Simulation summary

GeO5Sc2 (space group C2/c, No. 15), at T = 300 K | DFT (r2SCAN) | lattice thermal conductivity along the a axis 9.8 W/mK | κ_lat (b axis) 9.4 W/mK | κph ∥ c 9.6 W/mK
C3N6Y2 (space group C2/m, No. 12), (001) in-plane biaxial strain of -2.4% | DFT (PBEsol) | ε(0) 11.0
Cu3MoNi3Ru (space group Cm, No. 8) | SevenNet-0 (machine-learned potential) | average volume per atom 12.3 A^3/atom
C15H14O3 (space group Pc) | r²SCAN + spin-orbit coupling | band gap Eg including spin-orbit coupling (r2SCAN) 2.42 eV